Cu5 Y1 (space group No. 216) by r²SCAN => DOS at E_F 0.57 per eV per atom